Calculated properties

| formula | space group | case | method | remark | result | experimental value |
|---|---|---|---|---|---|---|
| Ba2Nd2Co4O11 | P2/m | - | r²SCAN+U | - | nearest-neighbour bond length d(Co–O) 1.81 Å; nearest-neighbour bond length d(Nd–O) 2.53 Å; nearest-neighbour bond length d(Ba–O) 2.78 Å | - |
| Ga2InPAs2 | P3m1, #156 | - | DFT (PBEsol) | - | mean atomic volume 23.6 Å³/atom | - |
| TiWCAs | P-6m2, #187 | - | HSE06 hybrid DFT | - | mean atomic volume 13.0 Å³/atom | - |
| long-period superstructure ε-Cu3Sn | - | dilute Ge solute | r2SCAN meta-GGA | it replaces Sn; with a chemical potential of 0.0 eV for the replaced atom | dissolution energy from the elemental solute 0.09 eV | - |
| Ni3PdCd2Ga2 | P4/mmm, #123 | spin-orbit: if heavy | isotropic Eliashberg theory in r²SCAN | - | isotropic Eliashberg Tc (r2SCAN, SOC-corrected where applicable) 0.0 K | - |
| ZnGeAs2 | P-4m2, #115 | - | r2SCAN meta-GGA | - | bulk modulus divided by modulus of rigidity 1.62; longitudinal sound velocity 4.90 km s⁻¹; vt 2.85 km s⁻¹; average sound speed v_avg 3.16 km s⁻¹; θD 333 K; minimum lattice thermal conductivity 0.74 W m⁻¹ K⁻¹ | ZnGeAs2 (I-42d): transverse speed of sound 2.73 km/s, Debye temperature 263 K (from elastic constants) |
| Sr3Ge2O7 | I4/mmm, #139 | (001) face | r2SCAN meta-GGA | - | γ_surf 0.66 J/m² | - |
| Y3Mg3PtCuAg | P-6, #174 | - | r2SCAN meta-GGA | - | principal component of the electric field gradient at the copper site 0.66 ×10²¹ V/m²; copper electric field gradient (EFG) asymmetry parameter 0.00; modulus of the copper nuclear quadrupole coupling e²Qq/h 3.52 MHz; highest Cu NQR frequency 1.76 MHz; principal component of the electric field gradient at the silver site 5.74 ×10²¹ V/m²; silver electric field gradient (EFG) asymmetry parameter 0.00 | - |
| substitutional Sn on the Ge site at the NiGe(212)/Ge(001) interface | - | 1.55×10¹⁴ cm⁻² | r2SCAN meta-GGA | the Fermi level reaches a band edge; an idealized interface; this method failed its lab check | electron Schottky barrier height shift, doped minus undoped -0.02 eV | - |
| MoFe3Ir12 | P4/mmm, #123 | - | r2SCAN meta-GGA | - | density of states at the Fermi level with spin-orbit coupling 0.80 per eV per atom | - |
| inverse perovskite Pr3InN | - | - | r²SCAN+rVV10 | - | plasma energy 3.19 eV; root-mean-square Fermi velocity 5.37 ×10⁵ m/s; bulk resistivity × electron mean free path 25.8 ×10⁻¹⁶ Ω m² | - |
| BiMnVO5 | P-1 | - | PBEsol+DMFT at 600 K | - | magnetic-ion character at the poorer band edge in DMFT, set to 0 if gapless or if a wide band determines the gap 1 % | - |